{"formula": "AlBa3HO4", "sg": "#62", "case": "for T = 300 K", "xc": "DFT (r2SCAN)", "lattice thermal conductivity κL of an individual 100 nm crystallite along the a axis [W/(m K)]": 1.4, "b-axis lattice thermal conductivity of a single 100 nm grain [W/(m K)]": 1.4, "lattice contribution to the thermal conductivity along c within one grain of size 100 nm [W/(m K)]": 1.4}
{"formula": "Al2Zn3Te6", "sg": "#146", "case": "for T = 600 K", "xc": "r2SCAN+rVV10", "lattice thermal conductivity κL of an individual 100 nm crystallite along the a axis [W/(m K)]": 1.4, "b-axis lattice thermal conductivity of a single 100 nm grain [W/(m K)]": 1.4, "lattice contribution to the thermal conductivity along c within one grain of size 100 nm [W/(m K)]": 1.4}
{"formula": "A-type Lu2O3", "case": "for T = 300 K", "xc": "DFT (r2SCAN)", "lattice thermal conductivity κL of an individual 100 nm crystallite along the a axis [W/(m K)]": 3.9, "b-axis lattice thermal conductivity of a single 100 nm grain [W/(m K)]": 3.9, "lattice contribution to the thermal conductivity along c within one grain of size 100 nm [W/(m K)]": 3.4}
{"formula": "AlBiO3", "sg": "#54", "case": "for T = 300 K", "xc": "DFT (r2SCAN)", "lattice thermal conductivity κL of an individual 100 nm crystallite along the a axis [W/(m K)]": 4.6, "b-axis lattice thermal conductivity of a single 100 nm grain [W/(m K)]": 3.4, "lattice contribution to the thermal conductivity along c within one grain of size 100 nm [W/(m K)]": 1.9}
{"formula": "Gd2OS2", "sg": "#14", "case": "for T = 600 K", "xc": "DFT (r2SCAN)", "lattice thermal conductivity κL of an individual 100 nm crystallite along the a axis [W/(m K)]": 1.3, "b-axis lattice thermal conductivity of a single 100 nm grain [W/(m K)]": 1.7, "lattice contribution to the thermal conductivity along c within one grain of size 100 nm [W/(m K)]": 1.5}
{"formula": "MgCuBaF7", "sg": "#14", "case": "for T = 600 K", "xc": "DFT (r2SCAN)", "lattice thermal conductivity κL of an individual 100 nm crystallite along the a axis [W/(m K)]": 1.2, "b-axis lattice thermal conductivity of a single 100 nm grain [W/(m K)]": 1.3, "lattice contribution to the thermal conductivity along c within one grain of size 100 nm [W/(m K)]": 1.3}
{"formula": "Ni4Hf3Sb2As2", "sg": "#121", "case": "for T = 600 K", "xc": "DFT (r2SCAN)", "lattice thermal conductivity κL of an individual 100 nm crystallite along the a axis [W/(m K)]": 2.4, "b-axis lattice thermal conductivity of a single 100 nm grain [W/(m K)]": 2.4, "lattice contribution to the thermal conductivity along c within one grain of size 100 nm [W/(m K)]": 2.1}
{"formula": "La2OSe2", "sg": "#62", "case": "for T = 300 K", "xc": "r2SCAN+rVV10", "lattice thermal conductivity κL of an individual 100 nm crystallite along the a axis [W/(m K)]": 0.69, "b-axis lattice thermal conductivity of a single 100 nm grain [W/(m K)]": 2.8, "lattice contribution to the thermal conductivity along c within one grain of size 100 nm [W/(m K)]": 1.5}
{"formula": "NdBO3", "sg": "Pnma", "case": "at 300 K", "xc": "DFT (r2SCAN)", "lattice thermal conductivity κL of an individual 100 nm crystallite along the a axis [W/(m K)]": 2.7, "b-axis lattice thermal conductivity of a single 100 nm grain [W/(m K)]": 3.1, "lattice contribution to the thermal conductivity along c within one grain of size 100 nm [W/(m K)]": 3.0}
{"formula": "Pd4ZrHf2Sb4", "sg": "#121", "case": "for T = 600 K", "xc": "DFT (r2SCAN)", "lattice thermal conductivity κL of an individual 100 nm crystallite along the a axis [W/(m K)]": 2.4, "b-axis lattice thermal conductivity of a single 100 nm grain [W/(m K)]": 2.4, "lattice contribution to the thermal conductivity along c within one grain of size 100 nm [W/(m K)]": 2.0}
{"formula": "HgCd2Te3", "sg": "Cc", "case": "at 300 K", "xc": "r2SCAN+rVV10", "lattice thermal conductivity κL of an individual 100 nm crystallite along the a axis [W/(m K)]": 0.61, "b-axis lattice thermal conductivity of a single 100 nm grain [W/(m K)]": 0.55, "lattice contribution to the thermal conductivity along c within one grain of size 100 nm [W/(m K)]": 0.63}
{"formula": "BeNaAs", "sg": "#194", "case": "for T = 600 K", "xc": "DFT (r2SCAN)", "lattice thermal conductivity κL of an individual 100 nm crystallite along the a axis [W/(m K)]": 4.5, "b-axis lattice thermal conductivity of a single 100 nm grain [W/(m K)]": 4.5, "lattice contribution to the thermal conductivity along c within one grain of size 100 nm [W/(m K)]": 1.0}
{"formula": "GaSi3C3N", "sg": "#6", "case": "for T = 600 K", "xc": "DFT (r2SCAN)", "lattice thermal conductivity κL of an individual 100 nm crystallite along the a axis [W/(m K)]": 19, "b-axis lattice thermal conductivity of a single 100 nm grain [W/(m K)]": 37, "lattice contribution to the thermal conductivity along c within one grain of size 100 nm [W/(m K)]": 20}
{"formula": "Na2GeO3", "sg": "#36", "case": "for T = 600 K", "xc": "DFT (r2SCAN)", "lattice thermal conductivity κL of an individual 100 nm crystallite along the a axis [W/(m K)]": 1.9, "b-axis lattice thermal conductivity of a single 100 nm grain [W/(m K)]": 2.0, "lattice contribution to the thermal conductivity along c within one grain of size 100 nm [W/(m K)]": 2.6}
{"formula": "PdCrO4", "sg": "Cmmm", "case": "at 300 K", "xc": "DFT (r2SCAN)", "lattice thermal conductivity κL of an individual 100 nm crystallite along the a axis [W/(m K)]": 15, "b-axis lattice thermal conductivity of a single 100 nm grain [W/(m K)]": 18, "lattice contribution to the thermal conductivity along c within one grain of size 100 nm [W/(m K)]": 35}
{"formula": "V4MgO9", "sg": "#85", "case": "for T = 300 K", "xc": "r2SCAN+U", "lattice thermal conductivity κL of an individual 100 nm crystallite along the a axis [W/(m K)]": 2.0, "b-axis lattice thermal conductivity of a single 100 nm grain [W/(m K)]": 2.0, "lattice contribution to the thermal conductivity along c within one grain of size 100 nm [W/(m K)]": 1.2}
{"formula": "Ba2Si5N8", "sg": "#31", "case": "for T = 600 K", "xc": "DFT (r2SCAN)", "lattice thermal conductivity κL of an individual 100 nm crystallite along the a axis [W/(m K)]": 4.3, "b-axis lattice thermal conductivity of a single 100 nm grain [W/(m K)]": 3.1, "lattice contribution to the thermal conductivity along c within one grain of size 100 nm [W/(m K)]": 3.8}
{"formula": "Fe2InSnO6", "sg": "P1", "case": "at 300 K", "xc": "r2SCAN+U", "lattice thermal conductivity κL of an individual 100 nm crystallite along the a axis [W/(m K)]": 4.8, "b-axis lattice thermal conductivity of a single 100 nm grain [W/(m K)]": 5.0, "lattice contribution to the thermal conductivity along c within one grain of size 100 nm [W/(m K)]": 4.8}
{"formula": "VCrS4", "sg": "#187", "case": "for T = 600 K", "xc": "r2SCAN+rVV10", "lattice thermal conductivity κL of an individual 100 nm crystallite along the a axis [W/(m K)]": 21, "b-axis lattice thermal conductivity of a single 100 nm grain [W/(m K)]": 21, "lattice contribution to the thermal conductivity along c within one grain of size 100 nm [W/(m K)]": 0.85}
{"formula": "Ga2S3", "sg": "#8", "case": "for T = 300 K", "xc": "r2SCAN+rVV10", "lattice thermal conductivity κL of an individual 100 nm crystallite along the a axis [W/(m K)]": 1.8, "b-axis lattice thermal conductivity of a single 100 nm grain [W/(m K)]": 11, "lattice contribution to the thermal conductivity along c within one grain of size 100 nm [W/(m K)]": 2.1}
{"formula": "delta-WO3", "case": "for T = 300 K", "xc": "DFT (r2SCAN)", "lattice thermal conductivity κL of an individual 100 nm crystallite along the a axis [W/(m K)]": 7.2, "b-axis lattice thermal conductivity of a single 100 nm grain [W/(m K)]": 5.6, "lattice contribution to the thermal conductivity along c within one grain of size 100 nm [W/(m K)]": 4.5}
{"formula": "Mg2AlCr3S8", "sg": "R-3m", "case": "at 600 K", "xc": "DFT (r2SCAN)", "lattice thermal conductivity κL of an individual 100 nm crystallite along the a axis [W/(m K)]": 5.2, "b-axis lattice thermal conductivity of a single 100 nm grain [W/(m K)]": 5.2, "lattice contribution to the thermal conductivity along c within one grain of size 100 nm [W/(m K)]": 4.6}
{"formula": "CoMgP4O12", "sg": "#15", "case": "for T = 600 K", "xc": "r2SCAN+U", "lattice thermal conductivity κL of an individual 100 nm crystallite along the a axis [W/(m K)]": 1.3, "lattice contribution to the thermal conductivity along c within one grain of size 100 nm [W/(m K)]": 1.3}
{"formula": "La2NI3", "sg": "C2/m", "case": "at 300 K", "xc": "r2SCAN+rVV10", "lattice thermal conductivity κL of an individual 100 nm crystallite along the a axis [W/(m K)]": 0.47, "b-axis lattice thermal conductivity of a single 100 nm grain [W/(m K)]": 2.3, "lattice contribution to the thermal conductivity along c within one grain of size 100 nm [W/(m K)]": 0.66}